Computed values

[MS-B86bl] Ir4Bi4TeS3 (R3, #146): computed minimum direct band gap = 0.918 eV
[DFT-HSE06] calcium ferrite-type SrIn2O4, -3% equibiaxial strain in (010): computed minimum direct band gap = 3.662 eV; vs experiment: unstrained SrIn2O4 (tunnel structure, Pnma): band gap = 3.6 eV